Calculated properties

| formula | space group | case | theory | remark | result |
|---|---|---|---|---|---|
| L11 PtCu | R-3m | -0.5% uniaxial strain along [11-20] | r²SCAN | - | mean atomic volume 13.6 Å^3/atom |
| Ag2MgSiSe3S | No. 8 | - | HSE | - | computed bandgap energy 1.91 eV |
| PaTiI6 | No. 162 | - | r²SCAN+U+rVV10 shifted to the HSE06 gap | - | computed excess of the optical onset over the energy gap 0.13 eV; direct absorption edge (α = 10 μm⁻¹) 3.09 eV; 589 nm absorption coefficient due to k-conserving transitions 0.00 per μm; ideal solar conversion efficiency of a 0.5 micron thick PV cell without phonon-assisted absorption 9.8 % |
| V2PdPt5 | No. 55 | - | r²SCAN | - | V–Pt nearest-neighbor distance 2.74 Å; Pd–Pt nearest-neighbor distance 2.75 Å; minimum Pt–Pt interatomic distance 2.75 Å |
| CaSF | Cmce | - | r²SCAN | - | S NQCC (absolute value) 43.5 MHz; highest ν_NQR(S) 21.7 MHz; electric field gradient V_zz at F -1.12 ×10²¹ V/m²; EFG asymmetry parameter η at the F site 0.23 |
| Be2SnGeP4 | No. 82 | T = 300 K | r²SCAN | - | median mean free path (MFP) of heat-conducting phonons 420 nm; median group speed of heat-conducting phonon modes 3.3 km s⁻¹; κ-weighted median phonon relaxation time 120 ps |
| MgTa2Pt9 | P4/mmm | - | r²SCAN | metallic, and in good metals electrons carry most of the heat | Pugh's ratio B/G 2.17; v_l 4.57 km s⁻¹; transverse acoustic velocity 2.44 km s⁻¹; Debye sound velocity v_D 2.73 km s⁻¹; θ_D 326 K; minimum lattice thermal conductivity 0.85 W/(m·K) |
| C28H24Cu2N6O12 | P-1 | - | r²SCAN+rVV10 | - | energy above the convex hull 300 meV/atom; E_coh 5.03 eV/atom; ρ 1.90 g/cm^3 |
| anatase titanium dioxide | - | aluminum on the titanium site next to nitrogen on the oxygen site | HSE | Al_Ti–N_O(+6) may not be converged | (+6/+4) charge transition level above the VBM 1.87 eV; (+6/+4) charge transition level below the CBM 1.78 eV |
| PbCuF4 (010) | No. 12 | film thickness 11.5 Å | GGA-PBEsol | - | total magnetic moment per atom 0.17 μB/atom |
| ScMgPt2 | No. 225 | - | r²SCAN | - | CIE L* 84; redness (a*) 5; CIELAB b* (+ yellow, − blue) 29; C*_ab 29 |
| C6H18Br4N2Po | Cc | - | r²SCAN+rVV10 | - | computed bandgap energy 2.21 eV |
| Rb2OsO3 | No. 176 | - | r²SCAN+rVV10 | - | E_form -1.42 eV/atom |
| Cs2NaTa3O9 | No. 164 | - | r²SCAN | doubtful | m_h* (harmonic average over directions) 0.856 mₑ |
| V3C2 | P21/m | - | r²SCAN | - | bare plasma frequency ω_pl 3.41 eV; r.m.s. Fermi speed 2.62 ×10⁵ m/s; resistivity–mean free path product (ρλ) 12.2 ×10⁻¹⁶ Ω m²; lowest Drude plasma frequency 2.91 eV; maximum Drude plasma frequency 3.92 eV; product of bulk resistivity and mean free path (ρ_0λ) along the optimal axis 9.60 ×10⁻¹⁶ Ω m² |
| Na2PbNpF8 | No. 47 | - | r²SCAN+U | - | energy above the convex hull 26 meV/atom; ρ 5.98 g/cm^3 |
| Ca2Zn2In | No. 12 | - | r²SCAN | - | ρλ product along the least favorable axis 27.0 ×10⁻¹⁶ Ω m² |
| YRhGe3 | No. 10 | - | r²SCAN | - | unscreened Drude plasma energy 4.00 eV; smallest principal Drude plasma energy ħω_p 2.91 eV; lowest plasmon energy 16.75 eV; solar absorptance of an opaque sample 48 %; visible light transmission (VLT) through a 10 nm film 28 %; width of the hyperbolic region 0.00 eV |
| BaMn(PO4)F2 | P21/c | - | r²SCAN+U | - | mean atoms-in-molecules (AIM) charge on Ba 1.72 e; mean atoms-in-molecules (AIM) charge on Mn 1.99 e; mean atoms-in-molecules (AIM) charge on P 3.87 e; mean atoms-in-molecules (AIM) charge on O -1.51 e; mean atoms-in-molecules (AIM) charge on F -0.77 e |
| Ba2Mg2As2O | No. 194 | - | r²SCAN | without LO-TO splitting | top zone-centre optical mode 577 cm⁻¹ |
| Ti3Fe5P4 | No. 6 | - | r²SCAN | - | E_form -0.81 eV/atom |
| europium fluorochloride | No. 129 | T = 600 K | r²SCAN | - | cubic anharmonic force as a percentage of the harmonic force at classical thermal displacements 28; percentage of the inverse lifetime of heat-carrying phonons due to four-phonon collisions 14; coherences' conductivity κ_C as a percentage of total lattice thermal conductivity 10 |
| YMn2Co2 | No. 139 | under biaxial strain of -1% in the (110) plane | PBEsol+DMFT | - | largest long-lived d-shell local moment in the paramagnetic state 3.196 Bohr magnetons; largest instantaneous d-shell moment m_inst 3.443 Bohr magnetons |
| CdAlCl4 | No. 2 | - | r²SCAN+rVV10 | - | energy cost of exfoliation per unit area (ΔE_exf) 10.7 meV/Å^2; E_exf per atom 32 meV/atom; ionisation energy I of the free-standing layer 6.59 eV; depth of the monolayer conduction band minimum below the vacuum level 3.05 eV |